Calculated properties

CoFe15 [#221] | r2SCAN | CIELAB lightness 77 | redness (a*) 0.00 | b* value 2 | C* 2
Ni5Ta [#216] | r2SCAN+rVV10 | atomic volume 11.4 Å³ per atom
Na3SiSe4 [P21/c], N on Se's site, site 4e at 0.48 0.15 0.22, in the growth that favours it most | r2SCAN+rVV10 with HSE06 band edges | defect formation energy at mid-gap 2.74 eV
PaNi2YO6 [#14] | r2SCAN+U | E above hull 267 meV/atom | ρ 7.00 g cm⁻³ | formation energy per atom including spin-orbit coupling -2.709 eV atom⁻¹
Au3P11 [#8] | r2SCAN | mean phonon frequency ⟨ω⟩ for Au atoms 62 cm⁻¹ | mean phonon frequency ⟨ω⟩ for P atoms 309 cm⁻¹
Mg3K2F8 [#12] | r2SCAN shifted to the HSE06 gap | RI (long-wavelength limit) 1.35 | high-frequency dielectric constant 1.82 | index of refraction at 589 nm 1.35 | Δn(λ → ∞) 0.001 | Δn at 589 nm 0.001 | reciprocal dispersive power 120
ScCdBaF7 [#63] | r2SCAN + spin-orbit coupling | valence-band spin splitting 0.00 meV | α (VB spin splitting) 0.00 eV Å | conduction-band spin splitting 0.00 meV | CB spin-splitting coefficient α 0.00 eV Å
Ca2MgAg4Ga3 [P-4m2] | r2SCAN | atomic volume 21.0 Å³ per atom
wurtzite AlN [P63mc], Ca on Al's site next to a vacancy of Al | PBE0 (remark: the host may rearrange around Ca_Al–v_Al(0); the host may rearrange around Ca_Al–v_Al(-1); Ca_Al–v_Al can rearrange into a lower defect) | (−/0) level relative to the valence band maximum 2.46 eV
GaBiSr2O6 [#14] | r2SCAN | stiffness matrix element C44 88.2 GPa | stiffness matrix element C55 80.5 GPa | stiffness matrix element C66 56.2 GPa | stiffness matrix element C15 4.5 GPa | stiffness matrix element C25 6.1 GPa | stiffness matrix element C35 -10.2 GPa
NdFe3(BO3)4 [R32], (01-12) surface, ending in half a plane of O over FeB, half a plane of O and O | r2SCAN+U (remark: 4f levels left out) | energy of occupied surface states above the valence band maximum 0.44 eV | bulk CBM minus lowest unoccupied surface-state energy 0.40 eV | scalar surface stress ½ Tr f (positive if tensile) 1.7 N/m
CoPSe [#198] | vdW-DF2 | ΔEf -0.25 eV atom⁻¹
V2Zn4O9 [#165] | r2SCAN | Fröhlich α (electrons) 2.38 | polaronic binding energy of a conduction electron 153 meV
LuHCl [#166] | r2SCAN+rVV10 | imaginary part of the dielectric constant due to interband transitions at 0.5 eV 2.2 | imaginary part of the dielectric constant due to interband transitions at 0.75 eV 5.9 | imaginary part of the dielectric constant due to interband transitions at 1 eV 4.7 | imaginary part of the dielectric constant due to interband transitions at 1.25 eV 4.1 | imaginary part of the dielectric constant due to interband transitions at 1.5 eV 3.7 | imaginary part of the dielectric constant due to interband transitions at 2 eV 4.1
Ti2Lu2O7 [#4] | r2SCAN | stiffness matrix element C11 344 GPa | stiffness matrix element C12 137 GPa | stiffness matrix element C13 122 GPa | stiffness matrix element C22 324 GPa | stiffness matrix element C23 109 GPa | stiffness matrix element C33 261 GPa
Na2BeGeO4 [P21/c] | r2SCAN | mean phonon frequency ⟨ω⟩ for Na atoms 200 cm⁻¹ | mean phonon frequency ⟨ω⟩ for Be atoms 664 cm⁻¹ | mean phonon frequency ⟨ω⟩ for Ge atoms 305 cm⁻¹ | mean phonon frequency ⟨ω⟩ for O atoms 470 cm⁻¹